Calculated properties

Crystal; Method; Remark; Valence offset (film less substrate) [eV]; Conduction offset (film less substrate) [eV]
orthorhombic BaGeO3 (001) grown on α-GaGeTe (0001); r2SCAN+rVV10 with HSE06 band edges; -; -2.22; 2.48
tetragonal Si3Ge (112) [diamond structure (110)] grown on cubic GaP (110); r2SCAN+rVV10 with HSE06 band edges; not checked against measurements; 0.67; -0.72
hexagonal GaS (0001) grown on trigonal SrMg2Sb2 (0001); r2SCAN+rVV10 with HSE06 band edges; -; -2.12; -1.13
cubic CdTe (111)B grown on rhombohedral Al2O3 (0001), coincidence cell 2; r2SCAN+rVV10 with HSE06 band edges; -; 1.25; -5.66
tetragonal PrSF (001) grown on tetragonal ThOS (001); r2SCAN+rVV10 with HSE06 band edges; 4f levels left out; -0.38; -0.15
F-43m BeSe(110) on Fm-3m Mg2Si(110); r2SCAN+rVV10 with HSE06 band edges; -; -1.44; 1.36
cubic SrTiO3 (110) grown on orthorhombic Ag2GeO3 (001); r2SCAN+rVV10 with HSE06 band edges; -; 0.0773; 2.17
rhombohedral ScCl3 (0001) grown on trigonal MgBr2 (0001); r2SCAN+rVV10 with HSE06 band edges; -; -1.16; -1.47
orthorhombic CsCuO (110) grown on trigonal BaMg2As2 (0001); r2SCAN+rVV10 with HSE06 band edges; -; -0.719; -0.105
Fm-3m BaSe(100) on I41/amd HfSiO4(110); r2SCAN+rVV10 with HSE06 band edges; -; 4.36; -0.26
orthorhombic GeSe (001) grown on perovskite GdScO3 (100); r2SCAN+rVV10 with HSE06 band edges; 4f levels left out; 3.10; -1.85